Zn₄HgS₂Se₃ (R3m, #160) by HISS → conventional cell volume (hexagonal axes, 30 atoms) 676.9 Å³, volume per atom 22.56 Å³
TlFeF6 (P-31c) by r2SCAN+U → volume of the conventional unit cell 219.7 Å³, number of formula units Z 2
TaSi₃C₂Ge₂ (P4̄m2, #115) by vdW-DF2 → cell volume (8 atoms) 128.9 Å³
Cu₆SeS₂ (P4₁2₁2, #92) by DFT-r2SCAN → volume of the unit cell 546.1 Å³, number of formula units Z 4
Co (Fm-3m) by DFT-PBE → unit cell volume (4 atoms) 43.40 Å³
MnGaAlO₄ (manganese gallium aluminum oxide) (Imma, #74) by r2SCAN+U → unit cell volume 286.7 Å³, number of formula units Z 4
bismuth niobate (I4₁/amd, #141) by PET-MAD-S 1.6 (machine-learned potential) → unit cell volume 375.1 Å³, number of formula units Z 4
CsLaF₄ (cesium lanthanum fluoride) (P4/mmm, #123) by DFT-r2SCAN → unit-cell volume 119.2 Å³, number of atoms in the cell 6
Sr₆CTeCl₆ (P4/mmm, #123) by GAM → unit cell volume 457.2 Å³, number of atoms in the cell 14
Mo₂W₂S₃Se₅ (Cm, #8) by PET-OMat-S+D3(BJ) (machine-learned potential) → volume of the conventional unit cell 454.8 Å³, number of formula units Z 2, volume per atom 18.95 Å³
La-Mg-Lu compound La₃Mg₄Lu (P4/mmm, #123) by r2SCAN+D4 → unit cell volume 236.9 Å³, number of atoms in the cell 8
MnPO4·H2O (C2/c) by r2SCAN+U+rVV10 → volume of the conventional unit cell (Z = 4) 349.9 Å³